First-principles data

Crystal	Symmetry	System	Functional	net spin moment [Bohr magnetons per atom]
tetragonal La<sub>15</sub>Pt<sub>44</sub>B<sub>16</sub>	P4/mmm	-	DFT (r2SCAN)	0.00
tetragonal RhPd<sub>8</sub>	I4/mmm	-	DFT (r2SCAN)	0.52
Nb2Co4AlGa	P4/mmm	P4/mmm order with 67% unlike pairs	DFT (r2SCAN)	0.51
BeSnAsP	Cc	-	DFT (r2SCAN)	0.00
tetragonal ScHf<sub>5</sub>Ru<sub>4</sub>	P4/mmm	-	DFT (r2SCAN)	0.00
RbCuZrTe₃	P2₁/m, monoclinic	-	DFT (r2SCAN)	0.00
monoclinic CoGaO<sub>3</sub>	C2/m	-	DFT (r2SCAN)	0.00
monoclinic Na<sub>2</sub>CeSnBr<sub>8</sub>	P2/m	-	r²SCAN+rVV10	0.07
matlockite-type strontium chloride fluoride	-	-	r²SCAN+rVV10	0.00
Ag2InAlO4	P3	-	DFT (r2SCAN)	0.00
cubic Pt<sub>9</sub>Ge<sub>2</sub>As<sub>6</sub>	Fm-3m	-	r²SCAN+rVV10	0.00
triclinic NpP<sub>2</sub>BrO<sub>8</sub>	P-1	-	DFT (r2SCAN)	0.17
triclinic CaReBr<sub>5</sub>Cl	P1	using the CaMnBr<sub>5</sub>Cl cell parameters	hybrid DFT (HSE06)	0.38
orthorhombic Sr<sub>4</sub>PdBi<sub>8</sub>	Pmm2	-	r²SCAN+rVV10	0.00
YMn₅Si₃	Cmcm, orthorhombic	-	DFT (r2SCAN)	0.00
tetragonal BaCoIrAs<sub>2</sub>	I-4m2	-	DFT (r2SCAN)	0.00